monolayer antimonene on IrTe2; r²SCAN+rVV10; spacing 3.05 Å; change of vacuum level on adding the sheet -0.777 eV
Al4C2SeS (I-4), F on Se's site; DD-RSH-CAM; transition level above valence band (+1/0) 2.58 eV; transition level below conduction band (+1/0) 0.04 eV
SnAg2SrSe2S2 (C2, no. 5); r²SCAN+rVV10 and r²SCAN; elastic constant (C44) 15.0 GPa; elastic constant (C55) 8.7 GPa; elastic constant (C66) 17.1 GPa; elastic constant (C15) 1.2 GPa; elastic constant (C25) -3.1 GPa; elastic constant (C35) 1.1 GPa
manganese germanium diarsenide (I-42d, no. 122); revTPSS; formation energy 0.04 eV/atom